Computed values

| Compound | Space group | Theory | Entropy at 298.15 K [J/(mol K)] |
|---|---|---|---|
| Ru2Ir | P-3m1 | DFT-PBEsol | 95.04 |
| InGa2N3 | P3m1 | DFT-PBEsol | 113.58 |
| Hf3ZrN4 | P4/mmm | PET-OMAD-S (machine-learned potential) | 172.88 |
| BaHI | P4/nmm | DFT-PBEsol | 105.96 |